First-principles data

crystal & symmetry & theory & result \\
\hline
Yb$_{2}$RaF$_{8}$ & C2/m & r²SCAN & first-neighbor distance r(Yb–F) 2.22 angstrom; first-neighbor distance r(Ra–F) 2.79 angstrom \\
ordered ZrIn$_{0.5}$Ga$_{0.5}$ & Cmmm & GGA-PBEsol & 589 nm reflectivity 48.24 %; refractive index at 589 nm 3.124; imaginary part of the refractive index at 589 nm 2.671; refractive index at 193 nm 1.333; imaginary part of the refractive index at 193 nm 2.809 \\